Simulation summary

Q: What does r2SCAN meta-GGA give for Hf4Sn2Bi5Sb [Fmm2, orthorhombic]?
A: The density is 11.48 g/cc, the average nearest-neighbor distance is 3.046 angstrom, the length of lattice vector a is 8.340 angstrom, the b-axis lattice constant is 8.342 angstrom, the lattice constant c is 17.61 angstrom and the average nearest-neighbor distance around Sb (CN = 5) is 3.110 angstrom.

Task: estimate the r2SCAN+rVV10 result for amorphous 70HfO2-30SiO2 (mol%) (remark: a learned potential made the glass).
Answer: density 7.177 g/cc, Young's modulus 124.731 GPa, ⟨CN_cation⟩ 5.620, average bond distance 1.999 angstrom and formation energy -3.475 eV/atom

Task: estimate the r2SCAN+rVV10 result for amorphous 19.1Sc2O3-35.5TiO2-32.9ZrO2-12.5La2O3 (mol%) (remark: a learned potential made the glass).
Answer: density 4.84 g/cc

Q: What does r2SCAN meta-GGA give for Ba2NiWO6 [Fm-3m]?
A: The density is 7.75 g/cc, the ΔE vs. competing phases is -30 meV atom⁻¹ and the cohesive energy of the solid is 6.00 eV/atom.

Q: What does r2SCAN+rVV10 give for amorphous Sb17Ge7Te76 (remark: a learned potential made the glass)?
A: The density is 5.767 g/cc, the Young's modulus is 20.983 GPa, the mean number of nearest neighbours is 2.510, the average bond distance is 2.832 angstrom and the formation energy is 0.053 eV/atom.

Task: estimate the r2SCAN meta-GGA result for CoCu3C6N6 [P-31m, trigonal].
Answer: density 2.651 g/cc and average nearest-neighbor distance 1.327 angstrom

Q: What does r2SCAN+U give for Ca4NiO5 [P4/nmm, tetragonal]?
A: The density is 3.84 g/cc and the ΔE vs. competing phases is 54 meV atom⁻¹.

Q: What does r2SCAN+rVV10 give for Bi2Cr4V3Te6 [P-3m1, trigonal]?
A: The density is 7.27 g/cc, the ΔE vs. competing phases is 102 meV atom⁻¹, the cohesive energy of the solid is 3.61 eV/atom and the electronic density of states at the Fermi level N(E_F) is 0.57 per eV per atom.

Q: What does r2SCAN meta-GGA give for Zn3Ge2 [R-3c, rhombohedral]?
A: The density is 6.45 g/cc, the ΔE vs. competing phases is 199 meV atom⁻¹, the cohesive energy of the solid is 2.24 eV/atom and the electronic density of states at the Fermi level N(E_F) is 0.29 per eV per atom.

Task: estimate the r2SCAN meta-GGA result for Ag3CuZnBeSi2Se7S [P1, triclinic].
Answer: density 5.18 g/cc, ΔE vs. competing phases 42 meV atom⁻¹ and cohesive energy of the solid 3.47 eV/atom

Measurements on Cu3V2O8 (mcbirneyite, P-1) find a density of 4.5 g/cm³ (calculated from X-ray cell).
Task: estimate the r2SCAN+U result for Cu3V2O8 [P21/c].
Answer: density 4.68 g/cc and ΔE vs. competing phases -3 meV atom⁻¹

Task: estimate the r2SCAN+rVV10 result for amorphous 47.1SrO-17.6Al2O3-35.3SiO2 (mol%) (remark: a learned potential made the glass).
Answer: density 3.49 g/cc

Q: What does r2SCAN meta-GGA give for HfZr2C2 [C2/c, monoclinic]?
A: The density is 8.26 g/cc, the ΔE vs. competing phases is 54 meV atom⁻¹, the cohesive energy of the solid is 7.44 eV/atom and the electronic density of states at the Fermi level N(E_F) is 0.45 per eV per atom.

Task: estimate the r2SCAN meta-GGA result for Co60Fe25B15 glass (remark: a learned potential made the glass).
Answer: density 8.155 g/cc, mean number of nearest neighbours 12.42, average bond distance 2.456 angstrom and formation energy 0.034 eV/atom

Task: estimate the r2SCAN meta-GGA result for YScB4 [P6/mmm, hexagonal].
Answer: density 4.43 g/cc, ΔE vs. competing phases 14 meV atom⁻¹, cohesive energy of the solid 6.24 eV/atom and electronic density of states at the Fermi level N(E_F) 0.29 per eV per atom

Task: estimate the r2SCAN meta-GGA result for Mg2ZrCr [P4/nmm, tetragonal].
Answer: density 3.93 g/cc, ΔE vs. competing phases 18 meV atom⁻¹, cohesive energy of the solid 3.14 eV/atom and electronic density of states at the Fermi level N(E_F) 0.33 per eV per atom